Within r²SCAN, La2Y3Sc (C2/c) is found to have an E_hull of 94 meV atom⁻¹, a cohesive energy of 3.95 eV atom⁻¹, a DOS at the Fermi level of 1.14 per eV per atom, a bare Sommerfeld coefficient of 16.14 mJ/(mol K²) and a mass per unit volume of 4.86 g cm⁻³.

Within r²SCAN, InNb2O8Sc (P2, monoclinic) is found to have an average linear thermal expansion coefficient at room temperature of 4.043 ppm/K, a Grüneisen coefficient at a temperature of 300 K of 0.823, a Cp (300 K) of 226.3 J/(mol K) and an entropy at 298.15 K of 213.5 J/(mol K).